Computed values

[r2SCAN+rVV10] TlPt2Se3 (space group P-3m1): volume of the conventional unit cell (12 atoms) = 276.2 Å³, volume per atom = 23.02 Å³
[LDA] CuV2S4 (space group Fd-3m): volume of the conventional unit cell (Z = 8) = 863.0 Å³, volume per atom = 15.41 Å³
[r2SCAN+rVV10] Cu3AsP (space group P-3m1): volume of the conventional unit cell = 302.0 Å³, number of formula units Z = 4, volume per atom = 15.10 Å³
[r²SCAN] Mg2Zn2STe2Se (space group Pm): volume of the conventional unit cell = 213.3 Å³, number of atoms in the cell = 8